| crystal | space group | theory | E_g^dir (evGW₀) [eV] |
|---|---|---|---|
| ordered Ge0.75Si0.25O2 | P21/c | evGW0 from r2SCAN | 5.52 |